- Cs2RbTbCl6 [P21/c]: hybrid DFT (HSE06) (remark: 4f levels left out) calculated direct band gap 6.86 eV